RbGaPH (space group #156) / DFT (r2SCAN) / calculated band gap: 2.09 eV
Ta$_2$Pd$_9$Cu (space group #123) / DFT (r2SCAN) / bulk modulus: 203 GPa
Sr$_2$SnS$_4$ (space group #40), Sn monovacancy, growth conditions giving the lowest defect formation energy / r2SCAN+rVV10 with HSE06 band edges (remark: further charges may be stable) / formation energy with Fermi level in mid gap: 2.53 eV
CaY2Si3O10 (space group P-1) / DFT (r2SCAN) / elastic constant (C44): 42.1 GPa / elastic constant (C55): 23.4 GPa / elastic constant (C66): 38.0 GPa / elastic constant (C14): -4.1 GPa / elastic constant (C15): 5.3 GPa / elastic constant (C16): -10.9 GPa